DFT results

According to DFT-LDA, NaAgO (space group I4/mmm) (started as I-4m2) has a total energy with respect to the I4/mmm structure of 0.00 meV atom⁻¹.